DFT results

According to r2SCAN+rVV10, LiScCl4 (P2/m) has a conventional cell volume (6 atoms) of 134.4 Å³. According to r2SCAN, willemite-type GeO₄Zn₂ has a conventional cell volume (hexagonal axes, Z = 18) of 1673 Å³. According to MS-B86bl, Ag₄CaCdS₄ (C2/m) has a conventional cell volume (20 atoms) of 414.4 Å³ and a volume per atom of 20.72 Å³. At the r2SCAN level, C₃Y₂ (I-43d) shows a conventional cell volume of 560.0 Å³ and a number of formula units Z of 8. At the r2SCAN level, Hf2Ti2Cu3 (P3m1) shows a conventional cell volume of 110.5 Å³, a number of formula units Z of 1 and a volume per atom of 15.79 Å³. According to r2SCAN, CsHf₂LaNi₃Te₆ (P31m) has a conventional cell volume of 458.9 Å³ and a number of formula units Z of 1. At the PET-OMat-S (machine-learned potential) level, Pb₂Pt₃SiTi₃ (P3m1) shows a conventional cell volume of 178.2 Å³, a number of atoms in the cell of 9 and a volume per atom of 19.80 Å³. According to r2SCAN, Cu₂GaInO₁₆W₄ (C2) has a conventional cell volume of 536.5 Å³, a number of formula units Z of 2 and a volume per atom of 11.18 Å³. According to LDA, Li₃Lu₂ScTe₆ (P-31m) has a conventional cell volume (12 atoms) of 297.6 Å³. At the HSE06 level, Sr2Si3Ge (Pmm2) shows a conventional cell volume of 148.4 Å³ and a number of formula units Z of 1. At the r2SCAN+rVV10 level, GaGe₂Sb (I-42d) shows a conventional cell volume of 411.0 Å³ and a number of atoms in the cell of 16. According to PET-OMat-S (machine-learned potential), GeSb (Fm-3m) has a conventional cell volume (8 atoms) of 198.1 Å³ and a volume per atom of 24.76 Å³. At the r2SCAN level, BiO₈P₂Sc (P-3m1) shows a conventional cell volume (Z = 1) of 156.2 Å³. At the PET-OMat-S (machine-learned potential) level, N₄ScZr₃ (Cmmm) shows a conventional cell volume (16 atoms) of 191.5 Å³. At the r2SCAN level, Mg₂N₃Nb (P2₁/c) shows a conventional cell volume (24 atoms) of 252.7 Å³. At the HSE06 level, N₄Si₂Ti (P-3m1) shows a conventional cell volume of 76.09 Å³, a number of formula units Z of 1 and a volume per atom of 10.87 Å³. At the PET-OMat-S (machine-learned potential) level, GeGa2Se2Te2 (I-4m2) shows a conventional cell volume of 361.4 Å³ and a number of atoms in the cell of 14. At the revTPSS level, Au₈Hf (P-31m) shows a conventional cell volume (9 atoms) of 155.3 Å³. At the r2SCAN+rVV10 level, La2SnTe4 (I-42d) shows a conventional cell volume of 904.1 Å³ and a number of atoms in the cell of 28. According to vdW-DF-C09, MgNi (R-3m) has a conventional cell volume (hexagonal axes, 18 atoms) of 256.1 Å³. At the MACE-MPA-0+D3(BJ) (machine-learned potential) level, HfZrO4 (Cmmm) shows a conventional cell volume of 154.3 Å³, a number of atoms in the cell of 12 and a volume per atom of 12.86 Å³. According to r2SCAN+SOC, La₂LiMg₃Pd₄ (C222) has a conventional cell volume of 420.0 Å³, a number of formula units Z of 2 and a volume per atom of 21.00 Å³. At the HSEsol level, InY₂Zn₂ (P4/mbm) shows a conventional cell volume (Z = 2) of 222.8 Å³. According to r2SCAN, CrFe₅N₂Ti₆ (P4mm) has a conventional cell volume (14 atoms) of 173.5 Å³.